Within r²SCAN+rVV10, barium uranium cadmium arsenide (Ba₂UCd₂As₄) in #12 is found to have a ΔE_f of -1.0 eV per atom. Within r2SCAN, vanadium cobalt germanide (VCoGe) in #62 is found to have a ΔE_f of -0.3 eV per atom. Ag₄ZnIn₂ intermetallic in #12 was studied in r2SCAN, where its In quadrupolar coupling constant C_Q (absolute value) equals 223 MHz and its highest In NQR frequency equals 36.4 MHz. Within r²SCAN+SOC, positive charge carriers (holes) in strontium indium tantalum oxide (SrInTaO₅) in #15 is found to have a Seebeck coefficient α for a doping density of 1e+18/cm³ at 900 K of 796 μV K⁻¹, a Seebeck coefficient α for a doping density of 1e+19/cm³ at 900 K of 598 μV K⁻¹, a Seebeck coefficient α for a doping density of 1e+20/cm³ at 900 K of 400 μV K⁻¹ and a Seebeck coefficient α for a doping density of 1e+21/cm³ at 900 K of 202 μV K⁻¹. Within WC, hafnium titanium tin oxide (HfTiSnO₆) in #149 is found to have a ΔE_f of -2.7 eV per atom. P63/mmc BN(0001) on R3m ZrCl2(0001) was studied in r²SCAN+rVV10 with HSE06 band edges, where its barrier height for holes going from BN to ZrCl₂ equals -2.63 eV and its barrier height for electrons going from ZrCl₂ to BN equals 1.52 eV. nevskite (bismuth monoselenide) (+0.75% uniaxial strain along [1-100]) was studied in GFN1-xTB (tight binding), where its strain-induced change in total energy equals 0.237 meV per atom and its uniaxial stress (tension positive) equals 0.389 GPa. Within HSE06+SOC, positive charge carriers (holes) in K₂SiO₂N₂H₄ in #14 (remark: The holes are so heavy that they may hop rather than move in bands, which the calculation assumes) is found to have a Seebeck coefficient α for a doping density of 1e+18/cm³ at 600 K of 835 μV K⁻¹, a Seebeck coefficient α for a doping density of 1e+19/cm³ at 600 K of 636 μV K⁻¹, a Seebeck coefficient α for a doping density of 1e+20/cm³ at 600 K of 438 μV K⁻¹ and a Seebeck coefficient α for a doping density of 1e+21/cm³ at 600 K of 238 μV K⁻¹. In the lab, Pd (Fm-3m) shows a shear modulus of 48.3 GPa. In the lab, Pd (fcc, Fm-3m) shows a Young's modulus of 117 GPa. hcp Pd in P63/mmc was studied in PBEsol, where its electronic density of states near the Fermi level (within about 0.2 eV) equals 2.361 states/eV per atom, its avg. Fermi velocity v_F equals 2.522 10⁵ m/s, its G_Hill equals 44.31 GPa, its Hill-averaged Young's modulus equals 123.9 GPa, its elastic stiffness constant C11 equals 278.2 GPa and its elastic stiffness constant C12 equals 189.5 GPa. Be₇MgS₅Se₃ in #156 was studied in HSE06, where its calculated band gap equals 3.4 eV. Within r²SCAN+rVV10, amorphous Si95Ge5 oxide (remark: a learned potential made the glass; the cells have voids) is found to have an optical dielectric constant of 2.13 and an ε(0) of 3.72. BaBi2HfO6 in R3 was studied in MACE-MPA-0+D3(BJ) (machine-learned potential), where its elastic stiffness constant C44 equals 29.36 GPa, its Poisson's ratio (Voigt–Reuss–Hill average) equals 0.441, its aggregate compressional wave velocity V_P equals 3.825 km s⁻¹, its transverse elastic wave velocity in the polycrystal equals 1.244 km s⁻¹ and its elastic-constant Debye temperature T_D equals 165.7 K.